Computed values

crystal	functional	remark	barrier from the valence band of Si to the conduction band of SiO<sub>2</sub> [eV]
Si (001) channel with a SiO<sub>2</sub> dielectric, model with a dimer	r2SCAN with dielectric-dependent hybrid r2SCAN band edges	the glass was annealed by switching bonds; doubtful; this method missed its lab check	4.33